Task: estimate the PET-OMat-S (machine-learned potential) result for rhombohedral AlCoCu₂ (R3m, rhombohedral).
Answer: unit-cell volume (hexagonal axes, 12 atoms) 147.0 Å³

Q: What does PBE give for monoclinic InN₄ScY₂ (Cm, monoclinic)?
A: The volume of the unit cell is 217.1 Å³, the number of formula units Z is 2 and the volume per atom is 13.57 Å³.

Q: What does PBE+D4 give for cinnabar (HgS) (P3221)?
A: The unit cell volume (Z = 3) is 143.0 Å³.

Q: What does HSE06 give for Cs2PdBi2 (Cmcm)?
A: The unit cell volume is 848.6 Å³, the number of atoms in the cell is 20 and the volume per atom is 42.43 Å³.

Task: estimate the r2SCAN result for trigonal Mg₃SnZn₈ (P3m1, trigonal).
Answer: unit cell volume 200.0 Å³ and number of atoms in the cell 12

Q: What does PET-OMat-S (machine-learned potential) give for tetragonal AlGeNa (P4/nmm, tetragonal)?
A: The conventional cell volume is 130.6 Å³ and the number of atoms in the cell is 6.

Q: What does r2SCAN give for monoclinic Hf₃S₁₂Sn₄Zr (Pm, monoclinic)?
A: The unit-cell volume is 493.1 Å³ and the number of atoms in the cell is 20.

Task: estimate the r2SCAN result for orthorhombic F₂Pd (Pbca, orthorhombic).
Answer: cell volume 345.1 Å³ and number of atoms in the cell 24

Q: What does PET-OMat-S (machine-learned potential) give for trigonal Ag₂CoCu₃Sn₆ (P3m1, trigonal)?
A: The unit cell volume is 245.4 Å³ and the number of atoms in the cell is 12.

Task: estimate the GFN1-xTB (tight binding) result for GaAl5P3As3 (Cm).
Answer: unit cell volume (24 atoms) 520.2 Å³

Q: What does M06-SX give for ScInN2 (P4/nmm)?
A: The volume of the unit cell (8 atoms) is 95.99 Å³.

Q: What does r2SCAN give for tetragonal Cu₂InLiSe₄Ti (P-42m, tetragonal)?
A: The volume of the unit cell (9 atoms) is 229.5 Å³ and the volume per atom is 25.50 Å³.

Q: What does PBEsol give for monoclinic Mg₂S₅TeZn₄ (Cm, monoclinic)?
A: The cell volume is 520.3 Å³, the number of atoms in the cell is 24 and the volume per atom is 21.68 Å³.

Q: What does PET-OMAD-S (machine-learned potential) give for orthorhombic Cl₅ILi₆ (Cmmm, orthorhombic)?
A: The unit cell volume is 434.9 Å³, the number of atoms in the cell is 24 and the volume per atom is 18.12 Å³.

Q: What does PBE give for Al3PAs2 (P3m1)?
A: The unit-cell volume is 135.9 Å³ and the number of atoms in the cell is 6.

Q: What does PET-OMat-S+D3(BJ) (machine-learned potential) give for monoclinic Al₃GaIn₂N₆ (Cm, monoclinic)?
A: The volume of the conventional unit cell is 293.1 Å³, the number of atoms in the cell is 24 and the volume per atom is 12.21 Å³.

Q: What does HSE06 give for CaGeTe2 (R-3m)?
A: The volume of the unit cell (hexagonal axes, 12 atoms) is 357.5 Å³.

Task: estimate the r2SCAN+rVV10 result for orthorhombic Ba₄GaLiSb₄ (I222, orthorhombic).
Answer: cell volume 721.0 Å³, number of formula units Z 2 and volume per atom 36.05 Å³

Task: estimate the PBEsol result for trigonal HfN₃TiZr (P3m1, trigonal).
Answer: cell volume 65.15 Å³ and number of atoms in the cell 6

Q: What does r2SCAN give for monoclinic La₆O₁₂Th (C2/m, monoclinic)?
A: The conventional cell volume is 597.4 Å³ and the number of atoms in the cell is 38.

Task: estimate the MEAM (force field) result for Fe4CoNi (Pm).
Answer: unit-cell volume 69.31 Å³ and number of atoms in the cell 6

Task: estimate the PBE result for trigonal GaN₆Sc₂Y₃ (P3m1, trigonal).
Answer: conventional cell volume (Z = 1) 153.8 Å³ and volume per atom 12.82 Å³

Task: estimate the r2SCAN+rVV10 result for triclinic Bi₃Sb₁₃Zn₈ (P1, triclinic).
Answer: unit cell volume (Z = 1) 752.6 Å³

Q: What does r2SCAN give for BaSrSH2 (C2/m)?
A: The volume of the unit cell is 469.7 Å³, the number of atoms in the cell is 20 and the volume per atom is 23.48 Å³.